* Mo3TiC2Sn2 (No. 156), at the lattice parameters of Nb3TiC2Sn2: PBEsol+SOC density of states within about 0.2 eV of the Fermi level 0.611 states/eV per atom
* TiTa2MoO6 (R3): LDA density of states within about 0.2 eV of the Fermi level 0.739 states/eV per atom, largest spin moment on one atom 0.000 μB
* CaN2 (No. 139): r²SCAN density of states within about 0.2 eV of the Fermi level 0.437 states/eV per atom, mean Fermi velocity 5.554 10⁵ m/s, shear modulus (Hill average) 45.16 GPa, Young's modulus (Hill average) 116.6 GPa, elastic constant C11 128.7 GPa, elastic constant C12 72.95 GPa
* PdIn2 (No. 140): r²SCAN (remark: doubtful) density of states within about 0.2 eV of the Fermi level 0.353 states/eV per atom
* Mg2HfTiIr2Zn2 (No. 115): SOGGA density of states within about 0.2 eV of the Fermi level 0.653 states/eV per atom
* L12 PtCu3: LDA density of states within about 0.2 eV of the Fermi level 0.464 states/eV per atom
* Nb2Ti3V4 (P-3m1): GGA-PBEsol density of states within about 0.2 eV of the Fermi level 1.310 states/eV per atom, shear modulus (Hill average) 46.49 GPa, Young's modulus (Hill average) 126.8 GPa, elastic constant C11 222.9 GPa, elastic constant C12 102.5 GPa, elastic constant C13 133.0 GPa
* SrPd2Au4 (No. 139): r²SCAN+SOC density of states within about 0.2 eV of the Fermi level 0.338 states/eV per atom
* Zr3AuZn2 (No. 123): OFR2 density of states within about 0.2 eV of the Fermi level 0.708 states/eV per atom
* Os2O2BrCl3 (No. 5): rev-vdW-DF2 density of states within about 0.2 eV of the Fermi level 0.267 states/eV per atom
* Zn2GeSiSb4 (No. 121): optB88-vdW density of states within about 0.2 eV of the Fermi level 0.106 states/eV per atom
* MoIr3 (P63/mmc), +1.2% biaxial strain in the (11-20) plane: GGA-PBEsol density of states within about 0.2 eV of the Fermi level 0.599 states/eV per atom, energy relative to the unstrained cell 9.542 meV/atom, mean in-plane stress, positive in tension 8.845 GPa